Formula & Space group & Theory & net magnetic moment μ [μB per atom] \\
\hline
ClNTh & No. 129 & HSE06 & 0.00 \\
Ca6N2SeSi & No. 65 & HSE06 & 0.00 \\
NiAs-type FeS & - & r2SCAN & 0.00 \\
ZrSi2 & Cmcm & PBEsol & 0.00 \\
barium palladium hydride (Ba2PdH6) & No. 12 & r2SCAN+rVV10 & 0.00 \\
intermetallic TiNb & No. 221 & r2SCAN & 0.00 \\
Pt2NiSi & Fmmm & r2SCAN & 0.00 \\
Ir2Sn3Bi3 & R-3 & r2SCAN & 0.00 \\
solid hydrogen peroxide (H2O2) & - & r2SCAN & 0.00 \\
lanthanum nickel vanadium oxide (La2NiVO6) & No. 14 & r2SCAN+U & 0.30 \\
intermetallic ThMgIn & No. 189 & r2SCAN & 0.00 \\
TaCoB & Pnma & PBE & 0.00 \\